Calculated properties

[r²SCAN with HSE06 band edges] LuRu/a-Al2O3 gate stack (remark: a learned potential made the glass; doubtful): E_F − E_v at the interface = 4.813 eV
[r²SCAN with HSE06 band edges] MoSi3/a-Al2O3 gate stack (remark: a learned potential made the glass; doubtful): E_F − E_v at the interface = 4.226 eV
[r²SCAN with HSE06 band edges] largely disordered Ir3Pb/a-Al2O3 gate stack (remark: a learned potential made the glass; doubtful): E_F − E_v at the interface = 3.565 eV
[r²SCAN with hybrid band edges] a-Si0.7P0.3O2.15 in contact with 4H-SiC (remark: a learned potential made the glass): valence band lineup (4H-SiC measured from Si0.7P0.3O2.15) = 2.841 eV
[r²SCAN with HSE06 band edges] Pd3Ta/a-HfO2 gate stack (remark: a learned potential made the glass; doubtful): E_F − E_v at the interface = 3.44 eV
[r²SCAN with HSE06 band edges] Tc3W/a-ZrO2 gate stack (remark: a learned potential made the glass; doubtful): E_F − E_v at the interface = 3.69 eV
[r²SCAN with HSE06 band edges] Pt3Sc/a-HfO2 gate stack (remark: a learned potential made the glass; doubtful): E_F − E_v at the interface = 3.359 eV
[r²SCAN with HSE06 band edges] largely disordered BaHf/a-Al2O3 gate stack (remark: a learned potential made the glass; doubtful): E_F − E_v at the interface = 5.528 eV